Computed values

orthorhombic KNa₂CaH₅ in Immm was studied in DFT (r2SCAN), where its volume of the conventional unit cell (Z = 2) equals 308.6 Å³ and its volume per atom equals 17.15 Å³.

rhombohedral In₄Al₃As₂Sb₅ in R3m was studied in HISS, where its volume of the conventional unit cell (hexagonal axes) equals 1265 Å³ and its number of formula units Z equals 3.